| crystal | method | density of states within about 0.2 eV of the Fermi energy [states/eV per atom] |
|---|---|---|
| α-zirconium | PW91 | 1.024 |